Simulation summary

formula	symmetry	functional	result
Ca5Zn4	C2/m	r²SCAN	calcium 3d density of states at the Fermi energy per eV per calcium atom 0.74; zinc 3d density of states at the Fermi energy per eV per zinc atom 0.006
PdBa8As2	#12	r²SCAN	barium 5d density of states at the Fermi energy per eV per barium atom 0.70; palladium 4d density of states at the Fermi energy per eV per palladium atom 0.041; arsenic 4s density of states at the Fermi energy per eV per arsenic atom 0.016; arsenic 4p density of states at the Fermi energy per eV per arsenic atom 0.19
Pt4Sc3Ca	#123	r²SCAN	calcium 3d density of states at the Fermi energy per eV per calcium atom 0.40; scandium 3d density of states at the Fermi energy per eV per scandium atom 0.50; platinum 5d density of states at the Fermi energy per eV per platinum atom 0.19
Sc2Pd8As	P4/mmm	r²SCAN	scandium 3d density of states at the Fermi energy per eV per scandium atom 0.16; palladium 4d density of states at the Fermi energy per eV per palladium atom 0.10; arsenic 4s density of states at the Fermi energy per eV per arsenic atom 0.011; arsenic 4p density of states at the Fermi energy per eV per arsenic atom 0.39
Zn5Pt5La2	#47	r²SCAN	lanthanum 5d density of states at the Fermi energy per eV per lanthanum atom 0.84; lanthanum 4f density of states at the Fermi energy per eV per lanthanum atom 0.082; platinum 5d density of states at the Fermi energy per eV per platinum atom 0.19; zinc 3d density of states at the Fermi energy per eV per zinc atom 0.012
MnPd6In5	Cmmm	r²SCAN	manganese 3d density of states at the Fermi energy per eV per manganese atom 0.23; palladium 4d density of states at the Fermi energy per eV per palladium atom 0.20; indium 5s density of states at the Fermi energy per eV per indium atom 0.073; indium 5p density of states at the Fermi energy per eV per indium atom 0.32
TbAu2Al2	P4/nmm	r²SCAN	terbium 5d density of states at the Fermi energy per eV per terbium atom 0.83; gold 5d density of states at the Fermi energy per eV per gold atom 0.091; aluminum 3p density of states at the Fermi energy per eV per aluminum atom 0.36
SnAlAg2Se4	#82	r2SCAN+rVV10	silver 4d density of states at the Fermi energy per eV per silver atom 0.053; aluminum 3p density of states at the Fermi energy per eV per aluminum atom 0.084; tin 5s density of states at the Fermi energy per eV per tin atom 0.64; tin 5p density of states at the Fermi energy per eV per tin atom 0.013; selenium 4p density of states at the Fermi energy per eV per selenium atom 0.39
Sn3ZnPd4La2	#115	r²SCAN	lanthanum 5d density of states at the Fermi energy per eV per lanthanum atom 0.94; lanthanum 4f density of states at the Fermi energy per eV per lanthanum atom 0.092; palladium 4d density of states at the Fermi energy per eV per palladium atom 0.26; zinc 3d density of states at the Fermi energy per eV per zinc atom 0.008; tin 5s density of states at the Fermi energy per eV per tin atom 0.038; tin 5p density of states at the Fermi energy per eV per tin atom 0.59
Sc8CAs3Se3	R-3m	r²SCAN	scandium 3d density of states at the Fermi energy per eV per scandium atom 1.07; carbon 2p density of states at the Fermi energy per eV per carbon atom 0.025; arsenic 4s density of states at the Fermi energy per eV per arsenic atom 0.003; arsenic 4p density of states at the Fermi energy per eV per arsenic atom 0.076; selenium 4p density of states at the Fermi energy per eV per selenium atom 0.069
Fe2Pt8In	C2/m	r²SCAN	iron 3d density of states at the Fermi energy per eV per iron atom 0.69; platinum 5d density of states at the Fermi energy per eV per platinum atom 0.56; indium 5s density of states at the Fermi energy per eV per indium atom 0.046; indium 5p density of states at the Fermi energy per eV per indium atom 0.23
Zn16CuY2	#160	r²SCAN	yttrium 4d density of states at the Fermi energy per eV per yttrium atom 0.85; copper 3d density of states at the Fermi energy per eV per copper atom 0.068; zinc 3d density of states at the Fermi energy per eV per zinc atom 0.007
K3Zn4F12	Im-3m	r²SCAN	zinc 3d density of states at the Fermi energy per eV per zinc atom 0.54; fluorine 2p density of states at the Fermi energy per eV per fluorine atom 0.31
Yb3Ag2	P4/mbm	r²SCAN	ytterbium 5d density of states at the Fermi energy per eV per ytterbium atom 0.68; ytterbium 4f density of states at the Fermi energy per eV per ytterbium atom 0.65; silver 4d density of states at the Fermi energy per eV per silver atom 0.042
yttrium bismuthide	#194	r2SCAN+rVV10	yttrium 4d density of states at the Fermi energy per eV per yttrium atom 0.21; bismuth 6s density of states at the Fermi energy per eV per bismuth atom 0.001; bismuth 6p density of states at the Fermi energy per eV per bismuth atom 0.056
IrCo2Hf	#123	r²SCAN	hafnium 5d density of states at the Fermi energy per eV per hafnium atom 0.28; cobalt 3d density of states at the Fermi energy per eV per cobalt atom 0.79; iridium 5d density of states at the Fermi energy per eV per iridium atom 0.39
Sn2Ir3Hf2	#160	r²SCAN	hafnium 5d density of states at the Fermi energy per eV per hafnium atom 0.37; iridium 5d density of states at the Fermi energy per eV per iridium atom 0.58; tin 5s density of states at the Fermi energy per eV per tin atom 0.041; tin 5p density of states at the Fermi energy per eV per tin atom 0.30
RhFeHf2	#123	r²SCAN	hafnium 5d density of states at the Fermi energy per eV per hafnium atom 0.46; iron 3d density of states at the Fermi energy per eV per iron atom 0.39; rhodium 4d density of states at the Fermi energy per eV per rhodium atom 0.37
ordered W0.5Mo0.5Cr7	#123	r²SCAN	tungsten 5d density of states at the Fermi energy per eV per tungsten atom 0.10; molybdenum 4d density of states at the Fermi energy per eV per molybdenum atom 0.12; chromium 3d density of states at the Fermi energy per eV per chromium atom 0.10
Zn2AuCu2	#127	r²SCAN	copper 3d density of states at the Fermi energy per eV per copper atom 0.061; gold 5d density of states at the Fermi energy per eV per gold atom 0.088; zinc 3d density of states at the Fermi energy per eV per zinc atom 0.006
CuBa2IO6	#139	r²SCAN	barium 5d density of states at the Fermi energy per eV per barium atom 0.001; copper 3d density of states at the Fermi energy per eV per copper atom 0.84; iodine 5p density of states at the Fermi energy per eV per iodine atom 0.011; oxygen 2p density of states at the Fermi energy per eV per oxygen atom 0.048
AlGa5Ti6	#12	r²SCAN	titanium 3d density of states at the Fermi energy per eV per titanium atom 1.05; gallium 4s density of states at the Fermi energy per eV per gallium atom 0.008; gallium 4p density of states at the Fermi energy per eV per gallium atom 0.15; aluminum 3p density of states at the Fermi energy per eV per aluminum atom 0.13
La3YCo8P8	P4/mmm	r²SCAN	lanthanum 5d density of states at the Fermi energy per eV per lanthanum atom 0.57; lanthanum 4f density of states at the Fermi energy per eV per lanthanum atom 0.11; yttrium 4d density of states at the Fermi energy per eV per yttrium atom 0.35; cobalt 3d density of states at the Fermi energy per eV per cobalt atom 0.59; phosphorus 3p density of states at the Fermi energy per eV per phosphorus atom 0.25
La2MgIr3Sb4	P-4m2	r²SCAN	lanthanum 5d density of states at the Fermi energy per eV per lanthanum atom 0.39; lanthanum 4f density of states at the Fermi energy per eV per lanthanum atom 0.097; iridium 5d density of states at the Fermi energy per eV per iridium atom 0.38; antimony 5s density of states at the Fermi energy per eV per antimony atom 0.040; antimony 5p density of states at the Fermi energy per eV per antimony atom 0.21
gamma′-Co3W	-	r²SCAN	tungsten 5d density of states at the Fermi energy per eV per tungsten atom 0.22; cobalt 3d density of states at the Fermi energy per eV per cobalt atom 0.33
Zn3HfSc2	#123	r²SCAN	scandium 3d density of states at the Fermi energy per eV per scandium atom 1.12; hafnium 5d density of states at the Fermi energy per eV per hafnium atom 0.94; zinc 3d density of states at the Fermi energy per eV per zinc atom 0.017
δ-gallium	-	r²SCAN	gallium 4s density of states at the Fermi energy per eV per gallium atom 0.096; gallium 4p density of states at the Fermi energy per eV per gallium atom 0.24
AuMo5Ta6	#71	r²SCAN	tantalum 5d density of states at the Fermi energy per eV per tantalum atom 0.36; molybdenum 4d density of states at the Fermi energy per eV per molybdenum atom 0.51; gold 5d density of states at the Fermi energy per eV per gold atom 0.19
CuCoSc2	#123	r²SCAN	scandium 3d density of states at the Fermi energy per eV per scandium atom 0.52; cobalt 3d density of states at the Fermi energy per eV per cobalt atom 0.23; copper 3d density of states at the Fermi energy per eV per copper atom 0.089
GaCa2Si	#11	r²SCAN	calcium 3d density of states at the Fermi energy per eV per calcium atom 0.32; gallium 4s density of states at the Fermi energy per eV per gallium atom 0.013; gallium 4p density of states at the Fermi energy per eV per gallium atom 0.50; silicon 3p density of states at the Fermi energy per eV per silicon atom 0.27
W4TiSi10	#139	r²SCAN	titanium 3d density of states at the Fermi energy per eV per titanium atom 0.82; tungsten 5d density of states at the Fermi energy per eV per tungsten atom 0.25; silicon 3p density of states at the Fermi energy per eV per silicon atom 0.050
La4GeSb2Se	P2/m	r2SCAN+rVV10	selenium 4p density of states at the Fermi energy per eV per selenium atom 0.010